First-principles data

compound	symmetry	functional	result
rhombohedral CoNi3	R-3m	r²SCAN	volume of the unit cell (hexagonal axes, Z = 3) 126.5 Å³
cubic BP	Fm-3m	PET-OMat-S (machine-learned potential)	unit cell volume 77.61 Å³; number of atoms in the cell 8; volume per atom 9.702 Å³
hexagonal Sc3PtZn3Si2	P-62m	GGA-PBEsol	cell volume V (Z = 1) 147.8 Å³; volume per atom 16.42 Å³
tetragonal Ti2Mo3Si3	I4/m	r²SCAN	unit cell volume 464.0 Å³; number of atoms in the cell 32
Nb6AuAl	Pm-3	r²SCAN	unit cell volume 140.8 Å³; number of formula units Z 1
rhombohedral InGa4P3As2	R3m	GGA-PBE	volume of the unit cell (hexagonal axes) 693.5 Å³; number of atoms in the cell 30; volume per atom 23.12 Å³
tetragonal KYTiO4	P4/nmm	MACE-MPA-0 (machine-learned potential)	unit cell volume (Z = 2) 194.5 Å³; volume per atom 13.89 Å³
orthorhombic RbDy2CuSe4	Cmcm	GGA-PBE	volume of the conventional unit cell (Z = 4) 855.7 Å³